Simulation summary

HfNbC2 (P4/mmm); PET-OMAD-S (machine-learned potential); lowest ω_opt(Γ) (< 0 if imaginary) 178.2 cm-1; average linear thermal expansion coefficient at 300 K 6.464 10⁻⁶/K; basal-plane linear expansion coefficient α_⊥ at 300 K 6.782 10⁻⁶/K; linear thermal expansion coefficient parallel to the c axis at 300 K 5.828 10⁻⁶/K; Grüneisen γ(300 K) 1.828; C_P(T = 300 K) 75.84 J/(mol K)
D019 Fe3Ga (P63/mmc), -3% biaxial strain in the (0001) plane, other dimensions held; PBEsol+DMFT; Sommerfeld coefficient γ 67.20 mJ/(mol K²)
MgNi2Bi4 (Cmcm); PBEsol+DMFT at 600 K with a fixed double counting; magnetic-ion character at the poorer band edge in DMFT, set to 0 if gapless or if a wide band determines the gap 0.00 %; electronic heat capacity coefficient by DMFT 8.4 mJ/(mol K²)
Zr2Co3Ni (R-3m); r2SCAN; E above hull 36 meV atom⁻¹; energy of cohesion 5.30 eV per atom; N(E_F) 0.86 per eV per atom; bare Sommerfeld coefficient 12.18 mJ/(mol K²); density ρ 8.26 g/cm^3